DFT results

Q: What does r2SCAN+rVV10 give for C2H6CdO6 (P2_1/c)?
A: The volume of the conventional unit cell is 616.2 Å³ and the number of atoms in the cell is 60.

Task: estimate the HSEsol result for Zn24Be7SiTe32 (P-43m).
Answer: volume of the conventional unit cell 1711 Å³, number of atoms in the cell 64 and volume per atom 26.74 Å³

Task: estimate the PW91 result for ordered Cd0.5Mg0.5Te (P3m1).
Answer: volume of the conventional unit cell (4 atoms) 143.4 Å³

Task: estimate the PET-MAD-S 1.6 (machine-learned potential) result for the potassium sodium lead chloride K2NaPb2Cl8 (P-1).
Answer: volume of the conventional unit cell 475.6 Å³, number of formula units Z 1 and volume per atom 36.58 Å³

Task: estimate the MACE-MPA-0 (machine-learned potential) result for Y2TiMoCSi2 (P1).
Answer: volume of the conventional unit cell 369.9 Å³, number of atoms in the cell 21 and volume per atom 17.61 Å³

Q: What does CHGNet 0.3.0 (machine-learned potential) give for the aluminum gallium nitride Al3GaN4 (Pm-3m)?
A: The volume of the conventional unit cell is 70.36 Å³ and the number of formula units Z is 1.

Q: What does DFT-PBE give for the strontium iron oxide SrFeO4 (I4_1/amd)?
A: The volume of the conventional unit cell is 381.1 Å³ and the number of formula units Z is 4.

Q: What does DFT-r2SCAN give for the titanium tantalum carbide Ti5TaC3 (C2/m)?
A: The volume of the conventional unit cell is 478.8 Å³, the number of formula units Z is 4 and the volume per atom is 13.30 Å³.

Q: What does optB88-vdW give for the lanthanum ruthenium silicide LaRu2Si2 (I4/mmm)?
A: The volume of the conventional unit cell is 180.0 Å³, the number of formula units Z is 2 and the volume per atom is 18.00 Å³.

Task: estimate the DFT-r2SCAN result for the palladium sulfide Pd4S (Cmcm).
Answer: volume of the conventional unit cell 335.0 Å³ and number of atoms in the cell 20

Task: estimate the DFT-r2SCAN result for Cs2RbCoH6 (Fm-3m).
Answer: volume of the conventional unit cell (Z = 4) 673.6 Å³ and volume per atom 16.84 Å³

Task: estimate the DFT-r2SCAN result for hexagonal HfB2.
Answer: volume of the conventional unit cell 29.64 Å³ and number of formula units Z 1